Simulation summary

SrMnPbBi intermetallic in I4/mmm by DFT (LDA) (remark: not the ground state) -> total magnetization per formula unit 3.53 μB
manganese cobalt nitride (Mn3Co3N8) in R-3m by DFT-PBE (remark: another spin order may be lower) -> total magnetic moment 4.53 μB/formula unit
1T-titanium ditelluride by r²SCAN+D4 -> magnetic moment 0.00 μB/formula unit
yttrium platinum silicide (YPtSi) in Pnma by DFT (r2SCAN) -> magnetic moment per formula unit 0.00 μB
CoPt intermetallic in Pm-3m by DFT-PBEsol (remark: another spin order may be lower) -> total magnetic moment per formula unit 2.27 μB
GdIr3 in Pm-3m by DFT-PBEsol (remark: other calculations of this phase find no net moment) -> total spin moment per formula unit 6.75 μB
rubidium vanadium oxide (Rb2VO3) in Cmce by PBE+U -> magnetic moment 0.00 μB per formula unit
double perovskite Cs2NaFeCl6 in Fm-3m by revPBE (remark: in its own antiferromagnetic order) -> magnetic moment 0.00 μB/formula unit
PdFe intermetallic in R-3m by DFT (LDA) -> total spin moment 3.13 μB per formula unit
MnBPb in P21/m by r²SCAN+rVV10 (remark: another spin order may be lower) -> total magnetic moment 3.71 μB/formula unit
β-tellurium dioxide in Pbca by DFT (r2SCAN) -> magnetic moment per formula unit 0.00 μB
manganese germanide (Mn2Ge) in P63/mmc by WC (remark: other calculations of this phase find no net moment) -> total magnetic moment per formula unit 3.96 μB
Ba3CaFe2O9 in P-3m1 by hybrid DFT (HSE06) (remark: not the ground state) -> total spin moment per formula unit 6.0 μB
lanthanum zinc nickel sulfide (La2ZnNiS6) in Pmc21 by r²SCAN+rVV10 -> total magnetic moment per formula unit 0.00 μB
YNpH4 in P4/mmm by DFT-PBEsol (remark: another spin order may be lower) -> total spin moment 4.05 μB/formula unit
Co8N in Fm-3m by DFT (r2SCAN) -> magnetic moment per formula unit 13.22 μB